Q: What does r2SCAN meta-GGA give for NbSb2 (#140)?
A: The quadrupole coupling size (Sb) is 165 MHz and the highest NQR line (Sb) is 44.5 MHz.